Calculated properties

tetragonal K4NaTe3 (I4/m) | r2SCAN+rVV10 | magnetic moment 0.00 μB/formula unit
tetragonal MgFe2B2 (I4/mmm) | PBEsol+SOC (remark: not the ground state) | magnetic moment per formula unit 2.21 μB